Cr3GeC6Te2 in P-6m2 was studied in r²SCAN, where its theoretical energy gap equals 0.0 eV.
Ru2YSi2 (001) in I4/mmm was studied in r²SCAN, where its work function equals 2.4 eV.
Within r²SCAN+rVV10, the cubic ZnS(110)/Gd2O3(110) interface is found to have a separation work of 1.46 J/m^2, a minimum distance across the interface d_min of 1.93 angstrom and an interfacial dipole of 2.66 eV.
Within N12, In4Te2SeS in R3m (remark: doubtful: it includes the strain energy of another functional's geometry) is found to have a ΔHf of -0.3 eV per atom.
A neutral V vacancy (next to 6 S) in W2V2S7Se in P3m1 (36-atom cell, from the pure elements) was studied in rVV10, where its formation energy equals 4.8 eV.
Mg on Ga's site in Ca6GaN5 in P63/mcm was studied in r²SCAN with HSE06 band edges (remark: further charges may be stable), where its number of unpaired electrons (q = 0) equals 1 and its number of unpaired electrons (q = -1) equals 0.00.
Within SevenNet-0 (machine-learned potential), Sr2AgCuO4 in P4/mmm is found to have a compression modulus of 87 GPa.
rocksalt nickel oxide (magnetic ordering: ferromagnetic) was studied in r²SCAN, where its largest local spin magnetic moment μ_spin equals 1.688 μ_B. In experiments on NiO (rock salt, Fm-3m), the ordered moment is 1.8 μB (for Ni, approximate).
CaIr2O6 in Pnma was studied in r²SCAN, where its main component Vzz of the EFG tensor at Ca equals 0.96 ×10²¹ V/m², its quadrupole asymmetry parameter for calcium equals 0.52, its magnitude of CQ(Ca) equals 0.949 MHz and its highest zero-field quadrupole resonance frequency of the Ca nuclei equals 0.198 MHz.
Al on Hf's site next to F on O's site in HfO2 in Pca21 was studied in HSE (remark: the host may rearrange around Al_Hf–F_O(+2); the host may rearrange around Al_Hf(+1)), where its association energy (Al_Hf• + F_O• ⇌ (Al_Hf-F_O)••, > 0 is attractive) equals 0.11 eV.
Sn4PtRh3Sr2 in P-4m2 was studied in r²SCAN (remark: elastically unstable), where its crystal density equals 8.52 g/cm³.
Within r²SCAN, a random alloy of Ca2Ge0.875Si0.125O4 in Pnma is found to have a volume per atom of 14 Å3/atom.
CoNbTe2 in P21/c was studied in r²SCAN, where its ΔHf equals -0.4 eV per atom.
Co21Re2B6 in Fm-3m was studied in r²SCAN, where its shear modulus μ equals 113 GPa, its elastic modulus (E) equals 297 GPa, its Poisson ratio equals 0.31, its crystal density equals 9.95 g/cm³, its bulk modulus −V(∂P/∂V) equals 265 GPa and its universal anisotropic index equals 0.11.
Within r²SCAN+rVV10, CeAg3Cl8 in R-3m is found to have an ωp of 0.76 eV, an RMS Fermi velocity of 0.94 ×10⁵ m/s, an interconnect figure of merit ρλ of 89.3 ×10⁻¹⁶ Ω m², a smallest principal plasma frequency of 0.46 eV, a plasma frequency along the direction where it is highest of 0.87 eV and a ρ0λ along the best axis of 68.9 ×10⁻¹⁶ Ω m².
fcc iron (100) was studied in r²SCAN, where its work function equals 4.5 eV. Measurements on Fe (γ, Fm-3m) find a work function of 4.31 eV (thermionic).
Mo3W4V4 in I4/mmm was studied in r²SCAN, where its spectral reflectance R(λ) at 450 nm equals 56 %, its spectral reflectance R(λ) at 550 nm equals 56 %, its spectral reflectance R(λ) at 633 nm equals 59 % and its spectral reflectance R(λ) at 650 nm equals 60 %.
tantalum pentoxide in C2/m was studied in r²SCAN, where its main component Vzz of the EFG tensor at Ta equals -38.3 ×10²¹ V/m², its quadrupole asymmetry parameter for tantalum equals 0.11, its magnitude of CQ(Ta) equals 2937 MHz and its highest zero-field quadrupole resonance frequency of the Ta nuclei equals 628 MHz.
Y2Sc2Se3S in Pm (-2% biaxial strain in the (001) plane) was studied in GGA-PBEsol, where its softest optical mode frequency at q = 0 (negative if unstable) equals 97.84 1/cm.
Within r²SCAN, BeNa2SiS4 in I-4 is found to have an energy above hull (E_hull) of 28 meV/atom, an atomisation energy per atom of 3.98 eV per atom and a crystal density of 2.19 g/cm³.
Within r²SCAN with HSE06 band edges, crystalline Re3Os in contact with a-HfSiO4 (remark: a learned potential made the glass; doubtful) is found to have a Schottky barrier to the valence band of 4.092 eV.
Sb on Sn's site in SrSnO3 in Imma was studied in HSE (remark: further charges may be stable; The perfect crystal gains by a distortion that a defect or a carrier set off in another calculation, so it is probably unstable at 0 K, and these numbers are for the undistorted form), where its (+/0) thermodynamic transition level above the valence band edge equals 3.45 eV and its (+/0) thermodynamic transition level below the conduction band edge equals 0.02 eV.
Within r²SCAN with HSE06 band edges, the N_O defect in Mo4ThRb4O16 in C2/c (8f site at (0.06, 0.44, 0.37)) (remark: further charges may be stable) is found to have an emission bandwidth at 300 K for electron capture by a center of charge 0 of 0.69 eV.
ordered NaI0.2Br0.8 in I4/mmm was studied in r²SCAN+rVV10, where its ΔHf equals -1.7 eV per atom.
Pt2DySi2 in I4/mmm was studied in r²SCAN, where its ρλ figure of merit along the worst transport axis equals 12.5 ×10⁻¹⁶ Ω m².
La3N2Br3 in Cmcm was studied in r²SCAN+rVV10, where its La 5d orbital occupancy per atom equals 1.6, its occupied La 5d band center relative to the valence band maximum equals -2.30 eV, its La 4f orbital occupancy per atom equals 0.2, its occupied La 4f band center relative to the valence band maximum equals -1.14 eV, its N 2p orbital occupancy per atom equals 3.9 and its occupied N 2p band center relative to the valence band maximum equals -0.94 eV.
wolframite-type nickel molybdate (010) (terminated by 2 O, with Ni beneath, from the bulk band edges) was studied in HSE, where its E_vac − E_VBM equals 7.4 eV.
Within PBEsol on HSE06 bands, conduction electrons in rocksalt calcium oxide is found to have a μ_drift (300 K) of 91 cm²/Vs, a weighted mobility (T = 300 K) of 130 cm²/Vs, a D(300 K) of 2.4 cm²/s, a momentum scattering time (300 K) of 29 fs, an acoustic phonon contribution to resistivity (to the nearest 5%) of 0.00 and a conductivity effective mass at 300 K of 0.56 m_0.
Pu2NaCs3Br9 in P-3m1 was studied in r²SCAN+rVV10, where its Pu-projected spin moment magnitude from a calculation with spin-orbit coupling equals 4.97 μ_B and its net spin magnetisation including spin-orbit coupling equals 10.72 μB per formula unit.
IrAsSe in Pca21 was studied in r²SCAN+SOC, where its ratio of electrical conductivity to relaxation time at 900 K without doping equals 0.0017 ×10¹⁸ per Ω m s.
Within HSE, Pt3RhRuLa in Imma is found to have a theoretical energy gap of 0.0 eV.
MgLaP2 in P2_1/c was studied in r²SCAN, where its ΔHf equals -1.1 eV per atom.